Formula  Symmetry  System  Theory  Remark  Substitution energy [eV]
TaZn2  P6_3/mmc  Li dopant on a Zn site (LiZn) (6-fold site), 1 of 24 replaced  MACE-MPA-0 (machine-learned potential)  -  0.59
Hg4SSe3  Pmn21  Cl substituting for Se (site 1 of 2), 1 in 12  MACE-MPA-0 (machine-learned potential)  -  -0.50
ScNi2  Fd-3m  Hf substituting for Sc, 1 in 8  MACE-MPA-0 (machine-learned potential)  -  0.03
Ag2HgS2SnTe2  C2  Bi dopant on a S site (BiS), 1 of 8 replaced  DFT-PBEsol  -  1.20
SrInP  P3m1  Tl substituting for In, 1 in 9  mBEEF  doubtful: it includes the strain energy of another functional's geometry  0.22
Hf2LaPd9  P4/mmm  Ti dopant on a Hf site (TiHf), 1 of 4 replaced  DFT-PBEsol  -  1.01
CdO4Zn3  I-42m  Sb dopant on a Cd site (SbCd), 1 of 4 replaced  hybrid DFT (HSE06)  doubtful: it includes the strain energy of another functional's geometry  2.02
ReSTe  F-43m  W dopant on a Re site (WRe), 1 of 16 replaced  r²SCAN+D3(BJ)-ATM  doubtful  -0.62